DFT results

Task: estimate the optB86b-vdW result for HfNi2Si2 [I4/mmm].
Answer: cell volume V 134.7 Å³ and number of atoms in the cell 10